Simulation summary

Within DFT (r2SCAN), ScPd₃Ga intermetallic [Cmcm] (remark: elastically unstable) is found to have a C44 of 49.0 GPa, a C55 of -3.9 GPa and a C66 of 40.8 GPa.
CuZn2(PO4)2 [P-1] was studied in DFT (r2SCAN), where its C44 equals 49.6 GPa, its C55 equals 41.7 GPa, its C66 equals 62.8 GPa, its C14 equals -17.7 GPa, its C15 equals 27.5 GPa and its C16 equals -3.6 GPa.
Ba₂HoInSe₅ (barium holmium indium selenide) [Cmc2₁] was studied in r2SCAN+rVV10 and r2SCAN, where its C44 equals 20.5 GPa, its C55 equals 34.2 GPa and its C66 equals 26.0 GPa.
Within DFT (r2SCAN), CoMnS₃ (cobalt manganese sulfide) [P1̄] is found to have a C44 of 28.3 GPa, a C55 of 27.8 GPa, a C66 of 52.3 GPa, a C14 of -14.5 GPa, a C15 of -20.3 GPa and a C16 of -3.5 GPa.
Within DFT (r2SCAN), CoNi₈Cu₂ intermetallic [C2/m] is found to have a C44 of 135 GPa, a C55 of 62.5 GPa, a C66 of 131 GPa, a C15 of -32.9 GPa, a C25 of -0.6 GPa and a C35 of 30.6 GPa.
NiMn₂S₄ (nickel manganese sulfide) [Fd3̄m] was studied in DFT (r2SCAN), where its C11 equals 120 GPa, its C12 equals 55.7 GPa and its C44 equals 46.1 GPa.
Fe₂P₅O₁₅ [Pc] was studied in r2SCAN+U, where its C11 equals 148 GPa, its C12 equals 40.2 GPa, its C13 equals 73.8 GPa, its C22 equals 89.7 GPa, its C23 equals 45.1 GPa and its C33 equals 161 GPa.
Within DFT (r2SCAN), YCu₃Si₂ (yttrium copper silicide) [C2/m] is found to have a C46 of 1.5 GPa.
Within r2SCAN+U, Mg₂ScMoO₆ (magnesium scandium molybdenum oxide) [P1] is found to have a C11 of 300 GPa, a C12 of 131 GPa, a C13 of 103 GPa, a C22 of 283 GPa, a C23 of 107 GPa and a C33 of 267 GPa.
Sr₂IrAuC (strontium iridium gold carbide) [P4/mmm] was studied in DFT (r2SCAN), where its C11 equals 119 GPa, its C12 equals 26.1 GPa, its C13 equals 20.0 GPa, its C33 equals 372 GPa, its C44 equals 15.5 GPa and its C66 equals 26.8 GPa.
Within DFT (r2SCAN), KBiP₂S₆ [P2₁] is found to have a C46 of 1.6 GPa.
FeTa₂S₆ (iron tantalum sulfide) [Cm] was studied in r2SCAN+rVV10, where its C11 equals 187 GPa, its C12 equals 65.0 GPa, its C13 equals 12.2 GPa, its C22 equals 187 GPa, its C23 equals 11.0 GPa and its C33 equals 44.3 GPa.
Within DFT (r2SCAN), Ba3Mg2Zn4 [C2/m] is found to have a C44 of 12.9 GPa, a C55 of 9.8 GPa, a C66 of 16.9 GPa, a C15 of 0.4 GPa, a C25 of -1.2 GPa and a C35 of 2.3 GPa.
Within DFT (r2SCAN), YScGe₂O₇ [C2] is found to have a C44 of 42.6 GPa, a C55 of 74.1 GPa, a C66 of 51.4 GPa, a C15 of -4.7 GPa, a C25 of 38.5 GPa and a C35 of 18.3 GPa.
Within DFT (r2SCAN), DyRu₄B₄ (dysprosium ruthenium boride) [I4₁/acd] is found to have a C11 of 433 GPa, a C12 of 160 GPa, a C13 of 181 GPa, a C33 of 420 GPa, a C44 of 117 GPa and a C66 of 94.7 GPa.
Within DFT (r2SCAN), NiPt intermetallic [P1] is found to have a C11 of 356 GPa, a C12 of 168 GPa, a C13 of 153 GPa, a C22 of 310 GPa, a C23 of 159 GPa and a C33 of 354 GPa.
Within DFT (r2SCAN), Y₃Ag₄Al₄ intermetallic [Immm] is found to have a C44 of 52.0 GPa, a C55 of 54.3 GPa and a C66 of 54.3 GPa.
Within DFT (r2SCAN), In₅Ga₂Sn intermetallic [P1̄] is found to have a C24 of 1.7 GPa, a C25 of 7.1 GPa, a C26 of -1.2 GPa, a C34 of 1.0 GPa, a C35 of -0.9 GPa and a C36 of 4.1 GPa.
Within DFT (r2SCAN), Sr2BeGe2O7 [P-421m] is found to have a C11 of 173 GPa, a C12 of 77.8 GPa, a C13 of 58.8 GPa, a C33 of 172 GPa, a C44 of 42.5 GPa and a C66 of 67.6 GPa.
Lu₂Ir₃Si₅ (lutetium iridium silicide) [Ibam] was studied in DFT (r2SCAN), where its C44 equals 86.8 GPa, its C55 equals 35.5 GPa and its C66 equals 85.5 GPa.
Within r2SCAN+U, Mo₂(PO₄)₃ [P1] is found to have a C44 of 63.8 GPa, a C55 of 52.4 GPa, a C66 of 46.8 GPa, a C14 of -8.6 GPa, a C15 of -6.7 GPa and a C16 of -7.5 GPa.
K2Al2O3F2 [C2/m] was studied in DFT (r2SCAN), where its C46 equals 0.3 GPa.
Within DFT (r2SCAN), Hf₃TiN₄ (hafnium titanium nitride) [R3̄m] is found to have a C11 of 498 GPa, a C12 of 144 GPa, a C13 of 187 GPa, a C33 of 463 GPa, a C44 of 205 GPa and a C14 of -42.8 GPa.
Ir₂AgGa₂ intermetallic [P4/mbm] was studied in DFT (r2SCAN), where its C11 equals 247 GPa, its C12 equals 192 GPa, its C13 equals 136 GPa, its C33 equals 318 GPa, its C44 equals 61.1 GPa and its C66 equals 47.0 GPa.
Within DFT (r2SCAN), Ho₃Ir intermetallic [Pnma] is found to have a C44 of 13.4 GPa, a C55 of 35.7 GPa and a C66 of 37.6 GPa.
Ti₂PdPtGa₂ intermetallic [P6̄m2] was studied in DFT (r2SCAN), where its C11 equals 306 GPa, its C12 equals 146 GPa, its C13 equals 97.0 GPa, its C33 equals 200 GPa and its C44 equals 41.9 GPa.
Within r2SCAN+rVV10, Ag2IrF8 [C2/m] is found to have a C44 of 3.6 GPa, a C55 of 4.2 GPa, a C66 of 0.8 GPa, a C15 of 4.5 GPa, a C25 of -0.3 GPa and a C35 of 11.2 GPa.
La₃Ag₄Ga₄ intermetallic [Immm] was studied in DFT (r2SCAN), where its C44 equals 33.4 GPa, its C55 equals 29.3 GPa and its C66 equals 27.7 GPa.
Within DFT (r2SCAN), Sr₂AlSi (strontium aluminum silicide) [Amm2] is found to have a C11 of 96.2 GPa, a C12 of 18.9 GPa, a C13 of 18.8 GPa, a C22 of 69.2 GPa, a C23 of 22.4 GPa and a C33 of 63.4 GPa.
Within DFT (r2SCAN), CuCoCr₄S₈ (copper cobalt chromium sulfide) [F4̄3m] is found to have a C11 of 144 GPa, a C12 of 68.0 GPa and a C44 of 41.9 GPa.
BaNi(SeO₄)₂ [R3̄] was studied in r2SCAN+U, where its C11 equals 121 GPa, its C12 equals 35.8 GPa, its C13 equals 36.7 GPa, its C33 equals 62.5 GPa, its C44 equals 38.0 GPa and its C14 equals 14.5 GPa.
Within DFT (r2SCAN), NbCuAl₂ intermetallic [P4/mmm] is found to have a C11 of 257 GPa, a C12 of 94.8 GPa, a C13 of 91.9 GPa, a C33 of 257 GPa, a C44 of 101 GPa and a C66 of 115 GPa.